Simulation summary

CrCmO3 in Pnma | r²SCAN+U | average partial charge on chromium by Bader partitioning: 1.85 e | average QTAIM charge on Cm: 2.11 e | average partial charge on oxygen by Bader partitioning: -1.32 e
BaAgScTe3 in P21/m, (100) surface, ending in Ag over Te, from the bulk band edges | DFT-HSE06 | surface ionisation energy: 4.65 eV